Computed values

Crystal	Symmetry	Functional	Shortest Sn–neighbor distance in the first coordination shell [Å]	Distance from Sn to its farthest first-shell neighbor [Å]
HfSn3S4Se2Te2	Cm	r²SCAN+D3(BJ)	2.610	2.887